Computed values

Task: estimate the HSE result for Ta4Nb3 (P6/mmm).
Answer: conventional cell volume 128.7 Å³ and number of atoms in the cell 7

Task: estimate the RPBE result for LiCaIn<sub>2</sub> (F-43m, No. 216).
Answer: conventional cell volume (16 atoms) 417.9 Å³

Task: estimate the r2SCAN+rVV10 result for NaBiGeS4 (P4/nnc).
Answer: conventional cell volume (28 atoms) 725.2 Å³

Q: What does r²SCAN give for Sn<sub>3</sub>Ge<sub>12</sub>Si (P3m1, No. 156)?
A: The conventional cell volume is 397.3 Å³ and the number of formula units Z is 1.

Task: estimate the r²SCAN result for BaNi5Sb3 (Cmcm).
Answer: conventional cell volume 658.8 Å³ and number of atoms in the cell 36

Q: What does PET-OMat-S (machine-learned potential) give for YNiSi<sub>2</sub> (R-3m, No. 166)?
A: The conventional cell volume (hexagonal axes) is 198.1 Å³ and the number of formula units Z is 3.

Q: What does r²SCAN give for Ga<sub>2</sub>ZrO<sub>3</sub> (P2<sub>1</sub>/c, No. 14)?
A: The conventional cell volume (Z = 4) is 353.0 Å³.

Task: estimate the vdW-DF3-opt2 result for Ag<sub>2</sub>CdGeS<sub>4</sub> (I-42m, No. 121).
Answer: conventional cell volume 367.2 Å³, number of formula units Z 2 and volume per atom 22.95 Å³

Q: What does r2SCAN+rVV10 give for Rb<sub>2</sub>Ti<sub>2</sub>Se<sub>5</sub> (C2/m, No. 12)?
A: The conventional cell volume (Z = 2) is 565.2 Å³.

Task: estimate the r²SCAN result for calcium hexafluorosilicate (Fm-3m, No. 225).
Answer: conventional cell volume (32 atoms) 486.7 Å³

Task: estimate the r2SCAN+rVV10 result for Ga<sub>2</sub>TeS<sub>2</sub> (I4<sub>1</sub>md, No. 109).
Answer: conventional cell volume 507.0 Å³ and number of formula units Z 4

Task: estimate the GGA-PBE result for V<sub>2</sub>Si (I4/mmm, No. 139).
Answer: conventional cell volume 78.48 Å³ and number of formula units Z 2

Task: estimate the GGA-PBEsol result for ordered Mg<sub>0.5</sub>Zn<sub>0.5</sub>S (P3m1, No. 156).
Answer: conventional cell volume (4 atoms) 83.46 Å³

Task: estimate the r2SCAN+D3(BJ) result for TaS2 (R-3m).
Answer: conventional cell volume (hexagonal axes, 9 atoms) 177.5 Å³ and volume per atom 19.72 Å³

Q: What does GGA-PBEsol give for SrGe5Te6 (C2/m)?
A: The conventional cell volume (Z = 2) is 663.0 Å³.

Q: What does GGA-PBEsol give for Ti<sub>3</sub>Ga (I4/mmm, No. 139)?
A: The conventional cell volume (8 atoms) is 126.4 Å³.